formula	space group	theory	ρ(300 K) [g/cm³]	static-lattice bulk modulus [GPa]	B(0 K) [GPa]	B(300 K) [GPa]	heat capacity Cp at room temperature [J/(mol K)]	specific heat c at room temperature [kJ/(kg K)]
Ba2SrTeO6	R-3	r²SCAN	6.04	109	106	104	206	0.352